Simulation summary

PBE+D3 predicts that corundum-type vanadium(III) oxide has a spin magnetic moment μ_S on the vanadium atom of 1.08 Bohr magnetons. In the lab, it shows an ordered moment of 1.2 μB (for V).